We ran r2SCAN+rVV10 with HSE06 band edges on an As-on-Al antisite (As(Al)) in ordered In0.75Al0.25As in P-43m and found that its N_unpaired (q = +2) is 0.00, its N_unpaired (q = +1) is 1 and its N_unpaired (q = 0) is 0.00.
When Sc3Ag in Immm is calculated with r2SCAN, the main component V_zz of the EFG tensor at Ag is -5.41 ×10²¹ V/m² and the EFG asymmetry (Ag) is 0.69.
When Cs2PbMgBr6 in Fm-3m is calculated with r2SCAN+rVV10, the formation energy relative to the convex hull is 27 meV atom⁻¹, the cohesive energy (E_coh) is 3.21 eV/atom, the crystal density is 4.61 g/cm^3 and the formation energy E_f calculated with spin–orbit coupling (SOC) is -1.642 eV/atom.
We ran r2SCAN on MnScInS3 in Pnma and found that its average manganese spin moment with its induced spin polarisation included is 4.86 μB.
When free holes in RbDyS2 in R-3m is calculated with HSE06, the peak relaxation-time-normalized power factor at 300 K is 12 ×10¹⁰ W/(m K² s), the peak relaxation-time-normalized power factor at 600 K is 25 ×10¹⁰ W/(m K² s) and the peak relaxation-time-normalized power factor at 900 K is 43 ×10¹⁰ W/(m K² s).
When C12H16I3KMnO15 in P1 is calculated with r2SCAN+U+rVV10, the E_VBM − E_VBM(opposite spin) is 0.00 eV and the CBM offset between the two spin channels is 0.00 eV.
When a bilayer with HfS3 on top of MoTeSe is calculated with r2SCAN+rVV10 with HSE06 band edges (remark: this method failed a lab check: barrier for holes), the valence band offset (MoTeSe relative to HfS3) is 0.771 eV.
We ran r2SCAN on ordered Cd0.75Zn0.25O in Pmn21 (for T = 300 K) and found that its lattice thermal conductivity κ_L is 6.8 W/(m·K), its isotopically pure lattice thermal conductivity is 7.0 W/(m·K), its lattice thermal conductivity including grain-boundary scattering (100 nm grains) is 4.7 W/(m·K), its phonon thermal diffusivity is 2.9 mm²/s, its volumetric heat capacity at constant volume is 2.32 MJ/(m³ K) and its anharmonic phonon linewidth as a percentage of phonon frequency (weighted by heat capacity) is 1.3.
When Re3Si2Te6 in P-31c is calculated with HSE06, the theoretical band gap is 0.00 eV.
When ordered ZnGa1.5Al0.5O4 in R-3m (-1.5% (0001) biaxial strain) is calculated with r2SCAN, the softest optical mode frequency at q = 0 (negative if unstable) is 128.8 cm⁻¹, the mean high-frequency relative permittivity is 3.651, the long-wavelength refractive index n_∞ averaged over polarisation directions is 1.911 and the optical anisotropy Δn (n_e − n_o) is -0.004.
We ran r2SCAN on Co2Ta9S6 in P-62m and found that its cobalt 3d occupation number per atom is 7.7, its Co 3d-band center vs. E_F (occupied states) is -2.67 eV, its tantalum 5d occupation number per atom is 4.0, its Ta 5d-band center vs. E_F (occupied states) is -3.03 eV, its sulfur 3p occupation number per atom is 4.4 and its S 3p-band center vs. E_F (occupied states) is -5.14 eV.
We ran PBEsol on Ti3Co4Rh in R-3m (remark: without LO-TO splitting) and found that its highest Γ-point phonon frequency is 337 cm⁻¹.
We ran r2SCAN on Ca2Zn2In in Cmmm and found that its zinc 3d occupation number per atom is 10, its Zn 3d-band center vs. E_F (occupied states) is -7.42 eV, its indium 5s occupation number per atom is 1.6, its In 5s-band center vs. E_F (occupied states) is -5.29 eV, its indium 5p occupation number per atom is 3.2 and its In 5p-band center vs. E_F (occupied states) is -1.60 eV.
We ran HSE06 on K2SrSi4 in Ima2 and found that its theoretical smallest direct gap is 1.87 eV and its theoretical band gap including spin-orbit coupling is 1.73 eV.
When ordered CdSe0.25S0.75 in R3m is calculated with HSE06+SOC, the Seebeck coefficient at zero doping and T = 900 K is -662 μV/K.
When BaNiCl6 in R-3m is calculated with HSE06, the theoretical band gap is 1.14 eV.
When BaNi2Sb2 in C2/m is calculated with r2SCAN, the formation energy is -0.60 eV/atom.
We ran r2SCAN on the (001) CaTaRh2 surface in P4/mmm (top layer half a plane of Ca, then Rh) and found that its surface relaxation Δz of the outer Ca atoms (relative to the slab center, outward positive) is -0.29 angstrom.
When delta-Pd2Al3 in P-3m1 (+2% uniaxial strain along [1-100]) is calculated with HSE06, the electronic density of states near the Fermi level (within about 0.2 eV) is 0.201 states/eV per atom.
When Sr3Au3Sn2 in Cmcm is calculated with r2SCAN, the avg. Bader vol. (Sr) is 20.8 Å³, the avg. Bader vol. (Au) is 33.7 Å³ and the avg. Bader vol. (Sn) is 29.1 Å³.
When BiGaF6 in R-3 is calculated with r2SCAN shifted to the HSE06 gap, the RI (long-wavelength limit) is 1.60, the high-frequency dielectric constant is 2.56, the n(589 nm) is 1.62, the birefringence Δn at long wavelengths is 0.004, the birefringence at 589 nm is 0.004 and the Abbe number (ν_d) is 46.
When C on O's site in hexagonal La2O3 in P-3m1 is calculated with PBE0 (remark: the host may rearrange around C_O(+2)), the transition level (2+/0) above E_v is 3.37 eV.
We ran r2SCAN on Fe2Ta11Se8 in Pnnm and found that its atomic volume is 19.5 Å3/atom.
We ran PBEsol+SOC on a substitutional Fe impurity at the Si site (Fe(Si)) in FeSi-type RuSi in P213 (1/16 substitution) and found that its net spin magnetization integrated over the cell is 3.991 μB, its max. atomic spin moment m_s is 2.855 μB and its magnitude of the largest atomic orbital magnetic moment is 0.059 μB.